Calculated properties

Formula	Symmetry	Theory	Remark	Result
W2CuNi	P4/mmm	PET-OMat-S (machine-learned potential)	-	unit-cell volume (Z = 1) 54.69 Å³
Mg4PtCu	I422	PBEsol	-	unit-cell volume (Z = 2) 216.4 Å³; volume per atom 18.04 Å³
monoclinic Ba₂Y₂Ge₄O₁₃	C2/c	r²SCAN	-	unit-cell volume 1207 Å³; number of atoms in the cell 84
Ga4PSb3	Amm2	PET-OMAD-S (machine-learned potential)	-	unit-cell volume 419.6 Å³; number of formula units Z 2
ZrSSe	P3m1	PBE+D3(BJ)	-	unit-cell volume (12 atoms) 275.8 Å³
rhombohedral CoZnTe₂	R3m	MACE-MPA-0 (machine-learned potential)	-	unit-cell volume (hexagonal axes, Z = 3) 319.3 Å³; volume per atom 26.61 Å³
trigonal ordered NbS₀.₅SeTe₀.₅	P3m1	r²SCAN+D3(BJ)	-	unit-cell volume (6 atoms) 135.7 Å³
CoSnPb	P4/mbm	PBEsol	-	unit-cell volume 227.9 Å³; number of atoms in the cell 12; volume per atom 19.00 Å³
LiCuH2	P63/mmc	MACE-MPA-0 (machine-learned potential)	-	unit-cell volume (Z = 2) 60.71 Å³; volume per atom 7.589 Å³
triclinic Fe₁₃O₁₅	P1̄	r²SCAN+U	-	unit-cell volume (28 atoms) 295.4 Å³; volume per atom 10.55 Å³
monoclinic ordered ZnZr₀.₅Ti₀.₅O₃	C2/m	PBE	-	unit-cell volume 256.2 Å³; number of atoms in the cell 20; volume per atom 12.81 Å³
trigonal BaBiAsO₆	P312	r²SCAN+D3(BJ)	-	unit-cell volume (9 atoms) 138.0 Å³
orthorhombic Ca₂BiO₂(AsO₄)	Cmc2₁	r²SCAN	-	unit-cell volume 587.6 Å³; number of atoms in the cell 40
USn3	Pm-3m	CHGNet 0.3.0 (machine-learned potential)	not the ground state	unit-cell volume 101.2 Å³; number of atoms in the cell 4
tetragonal ZrVN₂	P4/mmm	SevenNet-0 (machine-learned potential)	-	unit-cell volume (Z = 1) 43.26 Å³
orthorhombic VMo₅	Cmmm	HSE03	-	unit-cell volume 180.3 Å³; number of formula units Z 2; volume per atom 15.02 Å³
monoclinic Sn₂(BF₄)F₃	P2₁/c	r²SCAN+rVV10	-	unit-cell volume (Z = 4) 588.4 Å³
monoclinic BeCu₂PbSe₄	C2	MACE-MPA-0 (machine-learned potential)	-	unit-cell volume 366.4 Å³; number of atoms in the cell 16
magnetite (ferroferric oxide)	-	r²SCAN	-	unit-cell volume 603.5 Å³; number of atoms in the cell 56
cubic FrCdCl₃	Pm3̄m	PBEsol	-	unit-cell volume 142.9 Å³; number of atoms in the cell 5
Li2MgHfZrN4	P2/c	r²SCAN	-	unit-cell volume 380.9 Å³; number of formula units Z 4
tetragonal Ti₂MoRu	P4/mmm	MACE-MPA-0 (machine-learned potential)	-	unit-cell volume (Z = 1) 60.94 Å³
orthorhombic YB	Cmcm	r²SCAN	-	unit-cell volume 147.8 Å³; number of atoms in the cell 8
tetragonal Co₄Pd₅	I4/mmm	PBEsol	-	unit-cell volume 232.1 Å³; number of formula units Z 2; volume per atom 12.89 Å³
monoclinic Tb₄N₂Se₃	C2/m	r²SCAN+rVV10	-	unit-cell volume (Z = 2) 412.0 Å³
CoV3S6	P6322	r²SCAN	-	unit-cell volume 313.6 Å³; number of atoms in the cell 20
BaTh2Au2Si4	P-6m2	PBE	-	unit-cell volume (Z = 1) 210.3 Å³; volume per atom 23.37 Å³
cubic gold	Fm3̄m	r²SCAN	-	unit-cell volume 70.38 Å³; number of atoms in the cell 4
monoclinic In₂Al₂N₃As	Pm	r²SCAN	-	unit-cell volume (Z = 1) 123.2 Å³
TiNbN2	P4/mmm	PET-OMat-S (machine-learned potential)	-	unit-cell volume 41.63 Å³; number of formula units Z 1
Pd2CuSn	Pmma	PET-MAD-S 1.6 (machine-learned potential)	-	unit-cell volume (16 atoms) 247.7 Å³
cubic NbV₂	Fd3̄m	vdW-DF3-opt2	-	unit-cell volume 357.3 Å³; number of formula units Z 8